{"compound": "rhombohedral Li2Pt3Sb2", "space_group": "R3m, rhombohedral", "method": "DFT-r2SCAN", "ρ × λ (worst axis) [×10⁻¹⁶ Ω m²]": 16.1}
{"compound": "Li2SiSeS2", "space_group": "Cmc21", "method": "DFT-r2SCAN", "heat of formation [eV/atom]": -1.14}
{"compound": "tetragonal N4OTi8", "space_group": "P-4m2, tetragonal", "method": "DFT-r2SCAN", "phonon cutoff energy [meV]": 82}
{"compound": "LaRh5Ge2", "space_group": "Immm", "method": "DFT-r2SCAN", "g(EF) [per eV per atom]": 0.62}